Calculated properties

r²SCAN gives hexagonal HfNiC in P-62m, #189 a number of electrons in occupied 5d states per Hf atom of 3.0, a number of electrons in occupied 3d states per Ni atom of 8.8, a band center ε_3d − EF of occupied Ni states of -2.39 eV, a number of electrons in occupied 2p states per C atom of 3.5 and a band center ε_2p − EF of occupied C states of -4.30 eV.

r²SCAN gives a (3 0 2)-oriented orthorhombic ScAlTiO5 surface in Amm2, #38 an E_surf of 1.1 J/m2.

r2SCAN+rVV10 gives RbNa2NpBr6 in R3 a splitting between the top valence band and the next same-spin band of 0.09 eV and an absolute energy difference between the majority- and minority-spin VBMs of 1.98 eV.

HSE06 with spin–orbit coupling gives hexagonal Li3Zn2Sn4 in P6_3/mmc, #194 an intrinsic S at 600 K of 13 uV/K and an intrinsic S at 900 K of 22 uV/K.

HSE06 with spin–orbit coupling predicts that Ge/GaAs0.375P0.625 on Ge(110) (remark: this method failed a lab check: barrier for electrons) has a CBM of GaAs0.375P0.625 relative to Ge of 0.220 eV.

r2SCAN+D3(BJ)-ATM+SOC predicts that a (0 1 0)-oriented monoclinic Sc6Ge2PTe3 surface in C2/m, #12 (5.9 Å thick layer) has an E_surf of 1.5 J/m2.

r²SCAN predicts that tetragonal Pd4CuZn3 in I4/mmm, #139 has a mean Bader atomic volume of palladium of 16.4 Å³, a mean Bader atomic volume of copper of 11.2 Å³ and a mean Bader atomic volume of zinc of 11.0 Å³.

r²SCAN predicts that tetragonal Sr2MgCu3Ge4 in P-4m2, #115 has a number of electrons in occupied 3d states per Cu atom of 9.7, a band center ε_3d − EF of occupied Cu states of -3.17 eV, a number of electrons in occupied 4s states per Ge atom of 1.6, a band center ε_4s − EF of occupied Ge states of -8.26 eV, a number of electrons in occupied 4p states per Ge atom of 3.5 and a band center ε_4p − EF of occupied Ge states of -2.44 eV.

r²SCAN predicts that tetragonal Mg3Pt4Ga in I4/mmm, #139 has an elastic stiffness constant C11 of 237 GPa, an elastic stiffness constant C12 of 122 GPa, an elastic stiffness constant C13 of 113 GPa, an elastic stiffness constant C33 of 213 GPa, an elastic stiffness constant C44 of 83.9 GPa and an elastic stiffness constant C66 of 110 GPa.

HSE06 with spin–orbit coupling gives positive charge carriers (holes) in hexagonal ordered W0.875Mo0.125Se2 in P-6m2, #187 a highest power factor normalised by the relaxation time at room temperature of 8.0 ×10¹⁰ W/(m K² s), a highest power factor normalised by the relaxation time at 600 K of 22 ×10¹⁰ W/(m K² s) and a highest power factor normalised by the relaxation time at 900 K of 34 ×10¹⁰ W/(m K² s).

r²SCAN predicts that monoclinic Rb2Ni2NpS4 in C2/m, #12 has a spontaneous magnetization of 0.056 T and a spin polarisation at the Fermi level of 100 %.

r²SCAN gives hexagonal Hf4CuAlN2 in P-6m2, #187 a bare conduction-electron plasma energy Ep of 3.49 eV, a minimum principal-axis bare plasma energy ħω_p,min of 2.00 eV, a position of the lowest plasmon resonance of 15.51 eV, a solar energy absorption of an opaque layer of 45 %, a daylight transmission at 10 nm thickness of 31 % and a width of the hyperbolic frequency range of 0.00 eV.

r2SCAN+rVV10 predicts that monoclinic Cs2ThCl4F2 in C2/m, #12 has an E_form of -3.0 eV per atom.

r²SCAN gives monoclinic La5Y6Sc in C2/m, #12 a log-log slope of magnetic moment versus volume of 2.38 and a bulk modulus B of 30.6 GPa.

HSE gives orthorhombic BaEr2Se4 in Pnma, #62 (remark: 4f levels left out) a theoretical band gap of 2.1 eV.

r²SCAN gives monoclinic Y6C2O2N in C2/m, #12 an E_form of -1.8 eV per atom.

HSE gives triclinic C9H10BrIO in P-1, #2 a theoretical band gap of 3.6 eV.

r²SCAN gives orthorhombic ZrCo5Ga7 in Imm2, #44 a free-carrier plasma frequency of 3.09 eV, a vF,rms of 3.22 ×10⁵ m/s, a ρ·λ of 19.3 ×10⁻¹⁶ Ω m², a minimum plasma frequency of 2.73 eV, a ħω_p (max) of 3.45 eV and a ρ0λ along the best axis of 14.1 ×10⁻¹⁶ Ω m².

HSE predicts that cubic NiZrF6 in Fm-3m, #225 ((001) biaxial strain, ε = +0.75%) has a softest optical mode frequency at q = 0 (negative if unstable) of 37.44 cm⁻¹.

r²SCAN predicts that Tb2CoGe2 in C2/m has an elastic stiffness constant C11 of 158 GPa, an elastic stiffness constant C12 of 55.4 GPa, an elastic stiffness constant C13 of 33.0 GPa, an elastic stiffness constant C22 of 179 GPa, an elastic stiffness constant C23 of 68.8 GPa and an elastic stiffness constant C33 of 163 GPa.

HSE gives non-crystalline Ge6Si10S84 (remark: a learned potential made the glass) a theoretical Eg excluding tail states of 3.357 eV.

r2SCAN+rVV10 predicts that KBa3NpS6 in R-3c has an average volume per atom of 29 Å³ per atom.

GGA-PBEsol predicts that orthorhombic PbZrO3 (lead(II) zirconate) in Imma, #74 has a theoretical direct gap Eg,dir of 2.176 eV.

rev-vdW-DF2 predicts that LuNi3Si2 in P6/mmm has a near-Fermi-level density of states (DOS, window half-width ≈ 0.2 eV) of 0.674 states/eV per atom.

HSE predicts that C12H11BrN2O2S in P-1 has a theoretical smallest direct band-gap energy Eg,dir of 2.78 eV and a theoretical SOC-corrected band gap of 2.77 eV.

r2SCAN+rVV10 gives the (0 1 0) surface plane of orthorhombic SrS3 (strontium trisulfide) in Aea2, #41 (S termination above SrS) a directionally averaged tensile surface stress of 0.6 N/m.

r²SCAN gives cubic Ti2CrIr in Fm-3m, #225 an elastic stiffness constant C11 of 319 GPa, an elastic stiffness constant C12 of 123 GPa and an elastic stiffness constant C44 of 79.2 GPa.

r²SCAN predicts that tetragonal CuAg2 in I4/mmm, #139 has a closest Cu–Cu contact distance of 2.46 Å, a NN Cu–Ag separation of 2.68 Å and a closest Ag–Ag contact distance of 2.86 Å.

r²SCAN predicts that tetragonal Os2TiAl in P4/mmm, #123 has a bulk modulus K of 260 GPa.

r²SCAN predicts that triclinic Tl2RuCl2F4 in P-1, #2 has a Ru spin moment magnitude (with SOC) of 1.12 μB.

r²SCAN gives PbCuF6 in P-1 a bulk-to-shear modulus ratio of 1.18, a longitudinal acoustic velocity of 3.03 km/s, a transverse wave speed cT of 1.91 km/s, an average elastic wave velocity vm of 2.10 km/s, a ΘD of 261 K and a κ_min of 0.66 W/(m K).

HSE predicts that tetragonal Na2RaSiS4 in I-42m, #121 has a theoretical band gap of 4.1 eV.